Crystal  Symmetry  System  Theory  Remark  Result
NiWSiO₆  P1, #1  -  r²SCAN+U  -  V/N 11.8 Å^3/atom
ZnMoO₄  P2₁/c, #14  temp. 300 K  DFT-r2SCAN  -  percentage ratio of third-order to harmonic forces under classical thermal sampling 15; 4ph percentage of the scattering rate of heat-carrying modes 21; coherence contribution to lattice thermal conductivity in percent 25
Sm₂Hg₂W₃O₁₂(SO₄)  P1, #1  (001)-oriented surface  r²SCAN+rVV10  -  surface formation energy 0.43 J m-2
Mg₁₄ZnIn  P4/mmm, #123  -  DFT-r2SCAN  -  reflectance at 450 nm 90 %; reflectance at 550 nm 90 %; reflectance at 633 nm 90 %; reflectance at 650 nm 90 %
Ga₂Al₃As₅  Cm, #8  at p = 1 GPa  DFT-r2SCAN  -  V/N 22.5 Å^3/atom
VNiSb  P4/nmm, #129  -  DFT-r2SCAN  -  V/N 15.6 Å^3/atom
C₁₃H₈BrN₃O  P1̄, #2  -  r²SCAN+rVV10 shifted to the HSE06 gap  -  calculated onset–gap separation (E_onset − E_gap) 0.00 eV; direct absorption edge (α = 10 μm⁻¹) 3.41 eV; coefficient of direct absorption for 589 nm light 0.00 per μm; η_max of an ideal 0.5 μm thick solar cell (direct transitions only) 1.8 %
MnInTiSe₃  P2₁/m, #11  -  DFT-r2SCAN  -  magnitude of the In quadrupole coupling constant 51.7 MHz; highest nuclear quadrupole resonance frequency of indium 8.25 MHz; titanium electric field gradient (V_zz) 3.54 ×10²¹ V/m²; η of the EFG at Ti 0.63; magnitude of the Ti quadrupole coupling constant 21.2 MHz; highest nuclear quadrupole resonance frequency of titanium 4.34 MHz
Y5Rh2Ge  I4/mcm  -  DFT-r2SCAN  -  electron occupation of the 4p subshell per germanium atom 3.3; occupied Ge 4p band centre relative to E_F -2.14 eV
Tb₆NiBr₁₀  P1̄, #2  -  r²SCAN+rVV10  -  shear modulus of elasticity 14.9 GPa; Young's modulus E 36.9 GPa; Poisson's ratio 0.24; crystallographic density D_x 5.84 g/cc; bulk modulus 22.6 GPa; universal anisotropy 1.2
Co3Ru  P-6m2  -  DFT-r2SCAN  -  Co 3d PDOS at E_F (states/eV/Co atom) 0.49; Ru 4d PDOS at E_F (states/eV/Ru atom) 0.62
Sr₂Ag₂In₃  C2/m, #12  -  DFT-r2SCAN  -  strontium electric field gradient (V_zz) -3.00 ×10²¹ V/m²; η of the EFG at Sr 0.91; magnitude of the Sr quadrupole coupling constant 22.1 MHz; highest nuclear quadrupole resonance frequency of strontium 3.43 MHz; silver electric field gradient (V_zz) 6.62 ×10²¹ V/m²; η of the EFG at Ag 0.25
YZn₂Al₂  I4/mmm, #139  In_Al, dopant: In, 10%  DFT-r2SCAN  -  lattice parameter a 4.093 angstrom; unit-cell edge length c 11.00 angstrom; average distance from the dopant site to its 8 nearest neighbors 2.794 angstrom; change in average atomic volume 1.611 %
K3SrMn2Cl9  P-3m1  -  r²SCAN+U+rVV10  -  in-plane electron effective mass m*_ab 1.1 m_0; effective electron mass in the c direction 1.0 m_0
Co₄Ni₂Pt₃  C2/m, #12  -  DFT-PBEsol  -  E_form 0.01 eV per atom
CsSbTeO6  P312  -  DFT-r2SCAN  -  energy above the convex hull 34 meV/atom; E_coh 4.00 eV per atom; crystallographic density D_x 4.84 g/cc; heat of formation with spin-orbit effects included -1.482 eV per atom
Ca₅Ni₃  I4/mcm, #140  -  DFT-r2SCAN  -  absorption cross section per unit volume of a small sphere in water from 400 to 700 nm 24 μm²/μm³; absorption cross section per unit volume of a small sphere in water from 700 to 1350 nm 6.5 μm²/μm³
Fe₂Ni₇Zn₂  P1̄, #2  -  DFT-r2SCAN  -  V/N 11.2 Å^3/atom
orthorhombic perovskite NaTaO₃  Pnma, #62  valence-band holes  r²SCAN + SOC  -  thermoelectric power at room temperature and a carrier density of 1e+18 cm⁻³ 815 μV K⁻¹; thermoelectric power at room temperature and a carrier density of 1e+19 cm⁻³ 617 μV K⁻¹; thermoelectric power at room temperature and a carrier density of 1e+20 cm⁻³ 420 μV K⁻¹; thermoelectric power at room temperature and a carrier density of 1e+21 cm⁻³ 227 μV K⁻¹
Mg₅Pd₄Zn₄  I4/m, #87  -  DFT-r2SCAN  -  magnitude of the Zn quadrupole coupling constant 13.8 MHz; highest nuclear quadrupole resonance frequency of zinc 3.95 MHz
NbMo₃Co₄Si₄  C2, #5  -  DFT-r2SCAN  -  E_form -0.47 eV per atom
Ba₅CaSi₂O₂  Imm2, #44  -  DFT-r2SCAN  -  V/N 29.1 Å^3/atom
chalcopyrite AgGaSe₂  -  Fe_Ga, dopant: Fe, 25%  DFT (LDA)  doubtful: the moment doesn't fit the electron count, so bands are partly filled on this k-mesh  net magnetic moment of the simulation cell (spin only) 4.869 μB; largest atomic spin magnetic moment 3.599 μB
BaMnSb2  P4/nmm  -  PET-OMat-S (machine-learned potential)  without LO-TO splitting  highest phonon wavenumber at q = 0 (without LO–TO splitting) 200 cm^-1